{"formula": "rhombohedral K3Ce3TiSe8", "sg": "R-3m", "xc": "r2SCAN+rVV10", "net moment [μB/atom]": 0.20}